ScCuSn [F$\bar{4}$3m] / PET-MAD-S 1.6 (machine-learned potential) / unit-cell volume (Z = 4): 237.9 Å³
Rb$_{3}$CuSi$_{4}$ [Pmmn] / r2SCAN+rVV10 / unit cell volume (Z = 2): 480.5 Å³ / volume per atom: 30.03 Å³
Be$_{4}$Al$_{2}$O$_{7}$ [C222$_{1}$] / DFT-r2SCAN / unit cell volume: 409.8 Å³ / number of atoms in the cell: 52
orthorhombic perovskite samarium ferrite / AM05 / cell volume (Z = 4): 228.2 Å³
Li$_{2}$AgAs [P6$_{3}$/mmc] / vdW-DF3-opt1 / unit cell volume: 134.7 Å³ / number of formula units Z: 2
ScAgTe$_{2}$O$_{8}$ [Cmmm] / MACE-MPA-0+D3(BJ) (machine-learned potential) / volume of the conventional unit cell: 309.4 Å³ / number of atoms in the cell: 24 / volume per atom: 12.89 Å³
La$_{4}$O$_{5}$Te [I$\bar{4}$] / DFT-r2SCAN / unit-cell volume (20 atoms): 400.0 Å³
SrYLuF$_{8}$ [C2/m] / PET-MAD-S 1.6 (machine-learned potential) / volume of the conventional unit cell: 567.7 Å³ / number of atoms in the cell: 44 / volume per atom: 12.90 Å³
Rb2HgSe [Fm-3m] / WC / cell volume: 541.0 Å³ / number of atoms in the cell: 16
Nb$_{2}$CAs MAX phase [P6$_{3}$/mmc] / DFT-PBE / volume of the conventional unit cell (Z = 2): 115.5 Å³ / volume per atom: 14.44 Å³
Na$_{3}$SbSe$_{2}$S$_{2}$ [Fmm2] / DFT-PBE / unit-cell volume (32 atoms): 827.8 Å³
Al5P4As [Cm] / DFT-HSE06 / unit cell volume (20 atoms): 419.5 Å³
Li$_{2}$ZnGeSe$_{4}$ [Pmn2$_{1}$] / DFT-HSE06 / cell volume V: 374.0 Å³ / number of atoms in the cell: 16
Cu$_{8}$N [Fm$\bar{3}$m] / DFT-r2SCAN / unit cell volume: 402.5 Å³ / number of atoms in the cell: 36 / volume per atom: 11.18 Å³
LaMn4Al8 [I4/mmm] / DFT-r2SCAN / unit cell volume (Z = 2): 420.7 Å³
Ba$_{2}$CrNbO$_{6}$ [Fm$\bar{3}$m] / LDA+U (remark: not the ground state) / unit cell volume: 504.9 Å³ / number of atoms in the cell: 40
CaNiCo$_{2}$O$_{6}$ [P$\bar{3}$1m] / r2SCAN+rVV10 / conventional cell volume: 110.8 Å³ / number of formula units Z: 1 / volume per atom: 11.08 Å³
lanthanum ditelluride [Pma2] / MACE-MPA-0 (machine-learned potential) (remark: doubtful) / unit-cell volume (Z = 4): 384.9 Å³ / volume per atom: 32.07 Å³
In3AlP2Sb2 [Pmm2] / HISS+SOC / unit-cell volume: 224.7 Å³ / number of atoms in the cell: 8
Sn$_{3}$CuAg$_{2}$ [R$\bar{3}$c] / DFT-r2SCAN / unit cell volume (hexagonal axes, Z = 6): 779.4 Å³
Cd$_{7}$BeS$_{6}$Se$_{2}$ [P3m1] / DFT-r2SCAN / conventional cell volume: 398.1 Å³ / number of formula units Z: 1
elpasolite cesium sodium yttrium fluoride [Fm$\bar{3}$m] / PET-OMAD-S (machine-learned potential) / volume of the conventional unit cell: 731.7 Å³ / number of formula units Z: 4
CaAuBi [P6$_{3}$/mmc] / DFT-HSE06 / conventional cell volume: 164.9 Å³ / number of atoms in the cell: 6 / volume per atom: 27.48 Å³
SnFe$_{3}$Ge$_{2}$ [P6/mmm] / PET-OMat-S (machine-learned potential) / volume of the unit cell (Z = 1): 92.10 Å³ / volume per atom: 15.35 Å³
SrRu$_{6}$BAs$_{3}$ [P$\bar{6}$m2] / DFT-PBE / unit cell volume (11 atoms): 165.9 Å³
V5B2Sb [I4/mcm] / DFT-r2SCAN / unit cell volume (32 atoms): 393.6 Å³
HgIn4As4Te [R3m] / HISS / cell volume (hexagonal axes): 871.6 Å³ / number of formula units Z: 3
PdNi$_{2}$Cd$_{3}$ [P4/mmm] / AM05 (remark: doubtful: it relaxed to a cell whose proportions differ from the given one's by over 8%) / unit cell volume (Z = 1): 89.11 Å³ / volume per atom: 14.85 Å³
KBa$_{2}$NPo [Cmcm] / r2SCAN+rVV10 / unit-cell volume: 669.0 Å³ / number of formula units Z: 4
HfMoO$_{4}$ [I4$_{1}$/amd] / r2SCAN+D3(BJ)-ATM / cell volume (24 atoms): 248.2 Å³ / volume per atom: 10.34 Å³
Cs3Mg2Br7 [I4/mmm] / r2SCAN+rVV10 / volume of the unit cell: 806.9 Å³ / number of atoms in the cell: 24
InGaNAs [Pmn2$_{1}$] / r2SCAN+SOC / volume of the unit cell (8 atoms): 149.7 Å³